Calculations on Rb2TiP2 in No. 72 (for T = 300 K) with r2SCAN+rVV10 yield a cubic forces at classical thermal displacements percent of harmonic of 20, a four phonon percent of heat carrying phonons scattering of 12 and a tunnelling percent of conductivity of 8.
Calculations on HfTiSnO6 in P42nm (at 600 K) with r²SCAN yield a cubic forces at classical thermal displacements percent of harmonic of 20, a four phonon percent of heat carrying phonons scattering of 12 and a tunnelling percent of conductivity of 20.
With r2SCAN+rVV10, we obtain for MnHfSe4 in No. 10 (for T = 300 K) a cubic forces at classical thermal displacements percent of harmonic of 19, a four phonon percent of heat carrying phonons scattering of 6 and a tunnelling percent of conductivity of 2.
With r²SCAN, we obtain for BaLaSi4N7 in No. 186 (for T = 600 K) a cubic forces at classical thermal displacements percent of harmonic of 18, a four phonon percent of heat carrying phonons scattering of 14 and a tunnelling percent of conductivity of 29.
Calculations on ordered ZnTe0.25Se0.5S0.25 in No. 121 (for T = 300 K) with r²SCAN yield a cubic forces at classical thermal displacements percent of harmonic of 21, a four phonon percent of heat carrying phonons scattering of 14 and a tunnelling percent of conductivity of 1.
Calculations on Fe12O13 in No. 1 (for T = 600 K) with r2SCAN+U yield a cubic forces at classical thermal displacements percent of harmonic of 27 and a four phonon percent of heat carrying phonons scattering of 9.
With r²SCAN, we obtain for α-Zn3(PO4)2 in No. 15 (for T = 600 K) a cubic forces at classical thermal displacements percent of harmonic of 21, a four phonon percent of heat carrying phonons scattering of 41 and a tunnelling percent of conductivity of 40.
With r²SCAN, we obtain for L12 TiPt3 in Pm-3m (at 300 K) a cubic forces at classical thermal displacements percent of harmonic of 17, a four phonon percent of heat carrying phonons scattering of 8 and a tunnelling percent of conductivity of 2.
With r2SCAN+U, we obtain for VO2(M1) in P21/c (at 300 K) a cubic forces at classical thermal displacements percent of harmonic of 15, a four phonon percent of heat carrying phonons scattering of 11 and a tunnelling percent of conductivity of 19.
With r2SCAN+rVV10, we obtain for YSbS3 in No. 11 (for T = 300 K) a cubic forces at classical thermal displacements percent of harmonic of 18, a four phonon percent of heat carrying phonons scattering of 6 and a tunnelling percent of conductivity of 5.
Calculations on Zn2VO4 in Imma (at 300 K) with r2SCAN+U yield a cubic forces at classical thermal displacements percent of harmonic of 17, a four phonon percent of heat carrying phonons scattering of 8 and a tunnelling percent of conductivity of 10.
With r²SCAN, we obtain for matlockite-type CaHCl (for T = 300 K) a cubic forces at classical thermal displacements percent of harmonic of 18, a four phonon percent of heat carrying phonons scattering of 20 and a tunnelling percent of conductivity of 4.
Calculations on GeAs2O7 in No. 2 (for T = 300 K) with r²SCAN yield a cubic forces at classical thermal displacements percent of harmonic of 14, a four phonon percent of heat carrying phonons scattering of 16 and a tunnelling percent of conductivity of 5.
Calculations on Cr4GeSe8 in No. 216 (for T = 300 K) with r²SCAN yield a cubic forces at classical thermal displacements percent of harmonic of 18, a four phonon percent of heat carrying phonons scattering of 4 and a tunnelling percent of conductivity of 2.
With r2SCAN+U, we obtain for LiFe(PO4)(OH) in No. 2 (for T = 300 K) a cubic forces at classical thermal displacements percent of harmonic of 16, a four phonon percent of heat carrying phonons scattering of 9 and a tunnelling percent of conductivity of 8.
Calculations on RbBa4Sb3O in No. 140 (for T = 600 K) with r2SCAN+rVV10 yield a cubic forces at classical thermal displacements percent of harmonic of 30, a four phonon percent of heat carrying phonons scattering of 19 and a tunnelling percent of conductivity of 23.
Calculations on GeO2 in No. 119 (for T = 300 K) with r²SCAN yield a cubic forces at classical thermal displacements percent of harmonic of 15.
Calculations on K2Ni(CO3)2·4H2O in No. 14 (for T = 300 K) with r2SCAN+U+rVV10 yield a cubic forces at classical thermal displacements percent of harmonic of 17.
Calculations on SrCu2O3 in No. 65 (for T = 600 K) with r²SCAN yield a cubic forces at classical thermal displacements percent of harmonic of 29, a four phonon percent of heat carrying phonons scattering of 13 and a tunnelling percent of conductivity of 10.
With r²SCAN, we obtain for Mg2MnSc2S6 in No. 12 (for T = 300 K) a cubic forces at classical thermal displacements percent of harmonic of 19, a four phonon percent of heat carrying phonons scattering of 12 and a tunnelling percent of conductivity of 13.
With r²SCAN, we obtain for KScS2 in No. 166 (for T = 300 K) a cubic forces at classical thermal displacements percent of harmonic of 19, a four phonon percent of heat carrying phonons scattering of 9 and a tunnelling percent of conductivity of 2.
Calculations on LiTaO3 in P-1 (at 300 K) with r²SCAN yield a cubic forces at classical thermal displacements percent of harmonic of 14, a four phonon percent of heat carrying phonons scattering of 7 and a tunnelling percent of conductivity of 6.
Calculations on Ti3GeO8 in No. 21 (for T = 300 K) with r²SCAN yield a cubic forces at classical thermal displacements percent of harmonic of 14, a four phonon percent of heat carrying phonons scattering of 6 and a tunnelling percent of conductivity of 7.
Calculations on Ag2GaBSe4 in No. 82 (for T = 300 K) with r²SCAN yield a cubic forces at classical thermal displacements percent of harmonic of 20, a four phonon percent of heat carrying phonons scattering of 26 and a tunnelling percent of conductivity of 22.